Simulation summary

Calculations on NiAlGe (F-43m) (+0.8% uniaxial strain along [110]) with HSEsol yield a density of states within about 0.2 eV of the Fermi level of 0.266 states/eV per atom, a mean Fermi velocity of 11.27 10⁵ m/s, an energy relative to the unstrained cell of 0.221 meV/atom and a uniaxial stress, positive in tension of 1.043 GPa.
Calculations on Ni3In2Se2 shandite (-2.25% biaxial strain in the (11-20) plane) with vdW-DF-cx yield a density of states within about 0.2 eV of the Fermi level of 0.526 states/eV per atom.
With vdW-DF-cx, we obtain for Ba4CuZn (P4/mmm) (on the lattice of Ba4AgZn) a density of states within about 0.2 eV of the Fermi level of 1.132 states/eV per atom.
With r2SCAN+rVV10, we obtain for Ti2BiSb3 (Fmm2) (+1% biaxial strain in the (001) plane) a density of states within about 0.2 eV of the Fermi level of 0.304 states/eV per atom.
With MGGAC, we obtain for the (110) surface of Ta4Ru (I4/m) (15.3 Å film) a density of states within about 0.2 eV of the Fermi level of 0.846 states/eV per atom.
Calculations on LiZnN (R3m) with DFT-PBEsol yield a density of states within about 0.2 eV of the Fermi level of 0.163 states/eV per atom.
Calculations on Pt2AuCu (P4mm) with DFT-HSE06 yield a density of states within about 0.2 eV of the Fermi level of 0.425 states/eV per atom and a mean Fermi velocity of 7.928 10⁵ m/s.
Calculations on La2Ni3MnSn4 (P-4m2) with MS-B86bl (remark: not the ground state) yield a density of states within about 0.2 eV of the Fermi level of 0.599 states/eV per atom, a spin polarisation near the Fermi level of -7.55 % and a largest spin moment on one atom of 3.873 μB.
Calculations on LaYSbAs (R3m) with HISS yield a density of states within about 0.2 eV of the Fermi level of 0.061 states/eV per atom.
Calculations on Mg4Sb2N (I4/mmm) with DFT-HSE06 yield a density of states within about 0.2 eV of the Fermi level of 0.283 states/eV per atom.
With DFT-PBEsol, we obtain for Sc4AgCu2Ga(10-10) surface (R-3m) (5.4 Å film) a density of states within about 0.2 eV of the Fermi level of 0.897 states/eV per atom.
With DFT (LDA), we obtain for Mg4CuGa (I422) (at 8 GPa) a density of states within about 0.2 eV of the Fermi level of 0.350 states/eV per atom.